Computed values

When a B interstitial in lithium boron nitride [No. 14] is calculated with r2SCAN with HSE06 band edges (remark: further charges may be stable), the number of unpaired spins in charge state +3 is 0.00, the number of unpaired spins in charge state +1 is 0.00, the number of unpaired spins in charge state 0 is 1, the number of unpaired spins in charge state -1 is 0.00, the number of unpaired spins in charge state -2 is 1 and the number of unpaired spins in charge state -3 is 0.00.
We ran r2SCAN with HSE06 band edges on a vacancy on the Ga sublattice in GaAl2As3 [No. 9] and found that its number of unpaired spins in charge state +1 is 0.00, its number of unpaired spins in charge state -1 is 2, its number of unpaired spins in charge state -2 is 1 and its number of unpaired spins in charge state -3 is 0.00.
When Si on N's site in Y2(CN2)3 [R-3c] is calculated with r2SCAN with HSE06 band edges (remark: further charges may be stable), the number of unpaired spins in charge state +3 is 0.00, the number of unpaired spins in charge state +1 is 0.00, the number of unpaired spins in charge state 0 is 1 and the number of unpaired spins in charge state -1 is 0.00.
When Cl at the O position in dilithium naphthalenedicarboxylate [No. 14] (Wyckoff position 4e at (0.08, 0.04, 0.69)) is calculated with r2SCAN+rVV10 with HSE06 band edges (remark: further charges may be stable), the number of unpaired spins in charge state +1 is 0.00 and the number of unpaired spins in charge state 0 is 1.
When Cu at an interstitial site in c-silicon is calculated with r2SCAN with HSE06 band edges, the number of unpaired spins in charge state +1 is 0.00 and the number of unpaired spins in charge state 0 is 1.
When vanadium at the Ga position in BaGa2Se4 [No. 66] is calculated with r2SCAN+rVV10 with HSE06 band edges, the number of unpaired spins in charge state +1 is 1, the number of unpaired spins in charge state 0 is 2 and the number of unpaired spins in charge state -1 is 3.
We ran r2SCAN with HSE06 band edges on a La interstitial in La3YO6 [No. 206] (remark: further charges may be stable) and found that its number of unpaired spins in charge state +3 is 0.00 and its number of unpaired spins in charge state +2 is 1.
When Al at an interstitial site in cubic diamond (carbon) is calculated with r2SCAN with HSE06 band edges, the number of unpaired spins in charge state +3 is 0.00, the number of unpaired spins in charge state +2 is 1, the number of unpaired spins in charge state +1 is 0.00, the number of unpaired spins in charge state 0 is 1, the number of unpaired spins in charge state -1 is 0.00 and the number of unpaired spins in charge state -2 is 1.
We ran r2SCAN with HSE06 band edges on Cl at the O position in monoclinic lanthanum borate (Wyckoff position 2e at (0.83, 0.25, 0.88)) and found that its number of unpaired spins in charge state +1 is 0.00, its number of unpaired spins in charge state 0 is 1 and its number of unpaired spins in charge state -1 is 0.00.
We ran r2SCAN with HSE06 band edges on Li at the Zn position in ordered Cd0.5Zn0.5S [No. 33] (remark: further charges may be stable) and found that its number of unpaired spins in charge state 0 is 1 and its number of unpaired spins in charge state -1 is 0.00.
We ran r2SCAN+rVV10 with HSE06 band edges on a Bi interstitial in BiIn3S4 [No. 9] (remark: further charges may be stable) and found that its number of unpaired spins in charge state +3 is 0.00, its number of unpaired spins in charge state +2 is 1 and its number of unpaired spins in charge state +1 is 0.00.
We ran r2SCAN with HSE06 band edges on N at the O position in pentalithium aluminate [No. 61] (Wyckoff position 8c at (0.01, 0.51, 0.75)) and found that its number of unpaired spins in charge state +1 is 2, its number of unpaired spins in charge state 0 is 1 and its number of unpaired spins in charge state -1 is 0.00.
We ran r2SCAN with HSE06 band edges on C at the N position in magnesium germanium nitride [No. 8] (2a position with (x, y, z) = (0.2, 0, 0.09)) and found that its number of unpaired spins in charge state 0 is 1 and its number of unpaired spins in charge state -1 is 0.00.
We ran r2SCAN with HSE06 band edges on an O interstitial in 2H delafossite silver aluminate and found that its number of unpaired spins in charge state +2 is 0.00, its number of unpaired spins in charge state +1 is 1, its number of unpaired spins in charge state 0 is 2, its number of unpaired spins in charge state -1 is 1 and its number of unpaired spins in charge state -2 is 0.00.
When a vacancy on the N sublattice in strontium cyanate [No. 161] (Wyckoff 18b, (x, y, z) = (0.04, 0.13, 0.38)) is calculated with r2SCAN with HSE06 band edges, the number of unpaired spins in charge state +1 is 0.00, the number of unpaired spins in charge state 0 is 1 and the number of unpaired spins in charge state -1 is 0.00.
We ran r2SCAN with HSE06 band edges on Ti at the Hf position in o-hafnium oxide [No. 29] and found that its number of unpaired spins in charge state +2 is 0.00, its number of unpaired spins in charge state 0 is 0.00, its number of unpaired spins in charge state -1 is 1 and its number of unpaired spins in charge state -2 is 2.